Computed values

Compound	Symmetry	Theory	Result
lanthanum manganese cobalt arsenide (La2MnCo3As4)	P-4m2	DFT-r2SCAN	magnetisation 0.12 T; spin polarisation at Fermi level -5 %
copper magnesium cobalt oxide (CuMg6CoO8)	P4/mmm	r2SCAN+U	magnetisation 0.16 T; spin polarisation at Fermi level 87 %
thallium bismuth manganese sulfide (Tl4Bi3MnS8)	R-3m	r2SCAN+rVV10	magnetisation 0.13 T; spin polarisation at Fermi level 48 %
sodium manganese vanadium oxide (Na6Mn2V4O15)	P2/c	r2SCAN+U	magnetisation 0.34 T
EuHfGe2O7	C2	DFT-r2SCAN	magnetisation 0.54 T
VCoNiZn	F-43m	DFT-r2SCAN	magnetisation 0.50 T; spin polarisation at Fermi level 98 %
yttrium niobium gallium carbide (Y2Nb4Ga3C3)	C2/c	DFT-r2SCAN	magnetisation 0.039 T; spin polarisation at Fermi level 12 %
zirconium tantalum carbide (ZrTaC)	P3m1	DFT-r2SCAN	magnetisation 0.15 T; spin polarisation at Fermi level -43 %
Fe-Pd-Sn compound FePd12Sn3	P4/mmm	DFT-r2SCAN	magnetisation 0.22 T; spin polarisation at Fermi level -27 %
calcium scandium germanide (CaScGe)	P4/nmm	DFT-r2SCAN	magnetisation 0.16 T; spin polarisation at Fermi level 98 %
barium strontium tantalum oxide (Ba2SrTaO6)	C2/m	DFT-r2SCAN	magnetisation 0.071 T; spin polarisation at Fermi level -100 %
cesium palladium technetium oxide (CsPdTc2O8)	C2/m	DFT-r2SCAN	magnetisation 0.053 T
Zr-Fe-Rh compound Zr4Fe3Rh	Pmmm	DFT-r2SCAN	magnetisation 0.20 T; spin polarisation at Fermi level -17 %
Na2RaFeV2O8	C2/m	r2SCAN+U	magnetisation 0.24 T
CrP2O7	C2	r2SCAN+U	magnetisation 0.21 T; spin polarisation at Fermi level 100 %
indium neptunium chloride (InNpCl5)	C2/c	r2SCAN+U	magnetisation 0.14 T
scandium zirconium fluoride (ScZrF6)	Fm-3m	DFT-r2SCAN	magnetisation 0.083 T; spin polarisation at Fermi level 100 %
cerium neptunium nitride (CeNpN3)	Pnma	DFT-r2SCAN	magnetisation 0.32 T; spin polarisation at Fermi level 100 %
rubidium copper manganese chloride (RbCuMn2Cl8)	P-3	r2SCAN+U+rVV10	magnetisation 0.32 T
Ti-Fe-Ir compound Ti2FeIr9	P4/mmm	DFT-r2SCAN	magnetisation 0.21 T; spin polarisation at Fermi level 23 %
SrY5	Amm2	DFT-r2SCAN	magnetisation 0.22 T; spin polarisation at Fermi level 25 %
Cr-Mn-Ir-Al compound CrMnIrAl	F-43m	DFT-r2SCAN	magnetisation 0.21 T; spin polarisation at Fermi level 93 %
Sb2(PO4)3	R-3	DFT-r2SCAN	magnetisation 0.051 T
Ni-Ir-Ga compound NiIr4Ga3	I4/mmm	DFT-r2SCAN	magnetisation 0.18 T; spin polarisation at Fermi level -28 %